Computed values

According to r2SCAN+rVV10, RaTiS3 in P63/mmc has a total magnetic moment per formula unit of 0.00 μB. According to hybrid DFT (HSE06), PtGeSe in Pca2_1, No. 29 has a magnetic moment per formula unit of 0.00 μB.